With r²SCAN, we obtain for Fe2TiV [Fm-3m, no. 225] an energy above hull of 36 meV/atom, a cohesive energy of 4.81 eV/atom, a states at Fermi level of 0.65 per eV per atom, an unenhanced Sommerfeld coefficient of 6.12 mJ/(mol K²) and a density of 6.65 g/cm³. Calculations on CN2Sc6 [C2/m, no. 12] with r2SCAN, harmonic yield a ratio of the lowest phonon gap's upper edge to its lower (1 if there is no gap) by r2SCAN of 1.12, a zero-point energy by r2SCAN of 57.2 meV per atom and a vibrational entropy at 298 K by r2SCAN of 177.3 J/(mol K). Calculations on Ca5GeSe6 [C2/m, no. 12] with r2SCAN+rVV10 yield a vibrational entropy (50 K) of 48 J/(mol K), a vibrational entropy (100 K) of 157 J/(mol K), a vibrational entropy (200 K) of 326 J/(mol K), a vibrational entropy (298 K) of 438 J/(mol K), a vibrational entropy (600 K) of 642 J/(mol K) and a vibrational entropy (1000 K) of 794 J/(mol K). Calculations on NaO9P3Sr [P-1, no. 2] with r²SCAN yield an isochoric heat capacity (50 K) of 42 J/(mol K), an isochoric heat capacity (100 K) of 104 J/(mol K), an isochoric heat capacity (200 K) of 181 J/(mol K), an isochoric heat capacity (298 K) of 228 J/(mol K), an isochoric heat capacity (600 K) of 300 J/(mol K) and an isochoric heat capacity (1000 K) of 328 J/(mol K). Calculations on 2H-NbTe2 with PBEsol+DMFT yield an electronic heat capacity coefficient γ of 10.437 mJ/(mol K²). Measurements on NbTe2 (C2/m) find a Sommerfeld coefficient of 3 mJ/(mol K²). Calculations on Rh8VW3 [C2/m, no. 12] with PBEsol+DMFT yield an electronic heat capacity coefficient γ of 21.92 mJ/(mol K²). With PBEsol+DMFT, we obtain for the (101) surface of Co2TlSe2 [I4/mmm] (7.3 Å film) an electronic heat capacity coefficient γ of 21.945 mJ/(mol K²). Calculations on SV [P-6m2, no. 187] with PET-OMAD-S (machine-learned potential) yield an entropy at 298.15 K of 38.62 J/(mol K). When SV (phase not stated) is measured, the standard entropy is 60.7 J/(mol K) (298 K).